Computed values

At the HSE06 with spin–orbit coupling level, n-type carriers in langasite-type Ba3Ga2Ge4O14 shows a 300 K Seebeck coefficient when doped to 1e+18 carriers per cubic centimeter of -366 μV K⁻¹, a 300 K Seebeck coefficient when doped to 1e+19 carriers per cubic centimeter of -179 μV K⁻¹ and a 300 K Seebeck coefficient when doped to 1e+20 carriers per cubic centimeter of -52 μV K⁻¹.